* Ga7 Rb2 Te1 [R3̄m]: r2SCAN+rVV10 E_form -0.33 eV per atom
* Al3 Cu1 Pd2 [P3̄m1]: DFT-HSE06 E_form -0.80 eV per atom
* Cs3 K1 O8 Ru2 [P3̄m1]: DFT-r2SCAN E_form -1.50 eV per atom
* Sc3 Si1 Te2 [C2/m]: SG4 (remark: doubtful: it includes the strain energy of another functional's geometry) E_form -1.08 eV per atom
* Al2 Au1 Y1 [Cmcm]: DFT (LDA) (remark: doubtful: it includes the strain energy of another functional's geometry) E_form -0.74 eV per atom
* Ge3 Mo2 Si1 [Amm2]: PET-MAD-S 1.6 (machine-learned potential) E_form -0.16 eV per atom
* Al3 Co4 Ga1 Ge4 [I4mm]: DFT-PBEsol E_form -0.35 eV per atom
* Al2 N2 Ta1 Ti3 [P3m1]: DFT-r2SCAN E_form -1.17 eV per atom